Within r2SCAN+U, WFeF6 (space group P-1, no. 2) is found to have a theoretical density of 5.29 g/cc and a signed distance to the hull of all other phases (positive above) of -53 meV per atom. Within r²SCAN, Cu6YO8Cl (space group Fm-3m, no. 225) is found to have a theoretical density of 5.44 g/cc, a signed distance to the hull of all other phases (positive above) of -27 meV per atom, an atomisation energy per atom of 4.50 eV atom⁻¹ and a N(E_F) of 0.20 per eV per atom. LaCa2P2 (space group P-3m1, no. 164) was studied in optB86b-vdW, where its theoretical density equals 2.99 g/cc, its signed distance to the hull of all other phases (positive above) equals 97 meV per atom and its N(E_F) equals 0.35 per eV per atom. CrVO4-type InPO4 was studied in r2SCAN+rVV10, where its theoretical density equals 4.85 g/cc and its atomisation energy per atom equals 5.23 eV atom⁻¹. In the lab, InPO4 (Cmcm) shows a density of 4.9 g/cm³.